Calculated properties

- BiIn3O6 (space group R3, No. 146): DFT (PBE) volume of the conventional unit cell (hexagonal axes, Z = 3) 424.0 Å³, volume per atom 14.13 Å³
- Sn3S4Te2 (space group P3m1, No. 156): rev-vdW-DF2 unit cell volume 228.9 Å³, number of atoms in the cell 9
- La2PdHgSb2O2 (space group P-4m2): MACE-MPA-0 (machine-learned potential) unit cell volume 174.7 Å³, number of formula units Z 1, volume per atom 21.84 Å³
- blythite (Mn5Si3O12): rev-vdW-DF2 unit cell volume (160 atoms) 1653 Å³